Q: What does PBEsol give for Ag$_{5}$ZrLu$_{4}$ [P4/mmm]?
A: The cell volume (10 atoms) is 210.8 Å³.

Q: What does r2SCAN give for HfTa4C5 [I4/m]?
A: The unit-cell volume is 226.6 Å³ and the number of formula units Z is 2.

Q: What does r2SCAN give for Sr$_{6}$O$_{14}$ [C2/m]?
A: The cell volume V is 633.6 Å³ and the number of atoms in the cell is 40.

Q: What does r²SCAN+rVV10 give for Ga$_{2}$LiKBr$_{8}$ [R$\bar{3}$]?
A: The conventional cell volume (hexagonal axes, 36 atoms) is 1060 Å³.

Q: What does PBEsol give for IrYH$_{3}$ [Pm$\bar{3}$m]?
A: The conventional cell volume is 48.65 Å³ and the number of atoms in the cell is 5.

Task: estimate the revPBE result for NH6AsO4 [I-42d].
Answer: volume of the unit cell (Z = 4) 509.3 Å³

Q: What does PET-MAD-S 1.6 (machine-learned potential) give for W$_{4}$Zn$_{3}$CdO$_{16}$ [P2]?
A: The unit cell volume is 272.1 Å³ and the number of formula units Z is 1.

Q: What does r2SCAN give for LiGeSbTe$_{3}$ [P3m1]?
A: The unit cell volume (Z = 1) is 169.7 Å³ and the volume per atom is 28.28 Å³.